DFT results

MgMnTeO6 (P312) was studied in HSE06, where its maximum atomic magnetic moment μ_max equals 2.59 Bohr magnetons, its saturation magnetization equals 0.00 T and its FM stabilisation energy against the most favourable competing order equals -3 meV per magnetic atom.